Calculated properties

Calculations on MgMnCo3Ge (P63mc) with DFT-r2SCAN yield a μ0H_a (r2SCAN, self-consistent) of 2.6 T, a hardness parameter κ from self-consistent r2SCAN calculations of 1.01, an upper bound on (BH)_max from self-consistent r2SCAN of 329 kJ/m³ and a magnetic polarization (J = μ_0M) from r2SCAN of 1.29 T.